Simulation summary

Crystal & Symmetry & Case & Method & Remark & Result \\
\hline
Er$_{2}$Hg$_{3}$Ga intermetallic & P3m1, #156 & (10$\bar{1}$2) facet, alt. termination & r²SCAN & - & surface energy 1.01 J/m² \\
L10 TiGa & - & partner: Cu(001), face: (0 0 1) & r²SCAN & - & work of adhesion to Cu(001) by r2SCAN 3.59 J/m²; wetting ratio with Cu(001) by r2SCAN 1.028 \\
SrNb2Ir2 & I4/mmm & - & HISS & - & density of states within about 0.2 eV of the Fermi level 0.437 states/eV per atom \\
ferroelectric orthorhombic hafnia & - & Mg$_{Hf}$–Ta$_{Hf}$ pair & HSE & the host may rearrange around Mg_Hf–Ta_Hf(+1); the host may rearrange around Mg_Hf(0) & binding energy (positive if they attract) (Mg_Hf(0) + Ta_Hf(+1) → Mg_Hf–Ta_Hf(+1)) 0.67 eV \\
zirconium iron nitride Zr$_{2}$FeN & P6$_{3}$/mmc, #194 & - & HSE12s & - & calculated band gap 0.00 eV \\
C9H13NO3 & P-1 & - & r2SCAN+rVV10 & - & electrons per atom (filled shells, N 2p) 3.4; band centre from the valence band top (filled shells, N 2p) -4.71 eV \\
vertical CaFI/MoSe$_{2}$ heterostructure of monolayers & - & - & r2SCAN+rVV10 & - & binding energy 12.5 meV/Å²; spacing 3.72 Å; interface dipole -0.0951 eV \\
ordered MgS$_{0.2}$Se$_{0.2}$Te$_{0.6}$ & R3m, #160 & - & DFT-LDA & - & hole mass (harmonic mean over directions) 0.488 m_e \\
Ba2Cu2Ga & Immm & - & r²SCAN & - & permittivity at 633 nm (ε1) -3.5; permittivity at 633 nm (ε2) 13 \\
NpSe$_{2}$Cl$_{2}$ & C2/m, #12 & - & HSE & - & calculated band gap 1.29 eV \\
strontium chromium nitride Sr$_{5}$Cr$_{2}$N$_{7}$ & P$\bar{1}$, #2 & - & r²SCAN & - & energy of formation -1.09 eV per atom \\
Hf$_{3}$Ru$_{2}$Zn intermetallic & P4/mmm, #123 & - & r²SCAN & - & states at the Fermi level 0.14 per eV per atom \\
triclinic lithium titanyl phosphate & - & - & r2SCAN shifted to the HSE06 gap & - & onset of direct absorption at 1 per μm 5.08 eV; calculated onset above band gap 0.09 eV; onset of direct absorption at 10 per μm 5.25 eV; direct absorption at 589 nm 0.00 per μm; efficiency of an ideal solar cell 0.5 μm thick by direct absorption 0.0 % \\
cubic Lu$_{2}$O$_{3}$(110)/rhombohedral MgTiO$_{3}$(10$\bar{1}$4) junction & - & - & r2SCAN+rVV10 & - & work of separation 1.74 J/m²; shortest distance across 1.86 Å; interface dipole -1.61 eV \\
ordered Sc$_{0.25}$Ga$_{0.25}$Al$_{0.5}$N & Pmm2, #25 & - & GAM & - & volume 12.0 Å³ per atom \\
Cs$_{2}$TcBr$_{4}$Cl$_{2}$ & C2/m, #12 & - & r2SCAN+rVV10 & - & electron density of states mass 13 m_e; effective density of conduction states at 300 K 1.2e+21 per cm³; distance to the next conduction band of its spin 0.01 eV; hole mass 5.3 m_e; hole density of states mass 6.0 m_e; effective density of valence states at 300 K 3.7e+20 per cm³ \\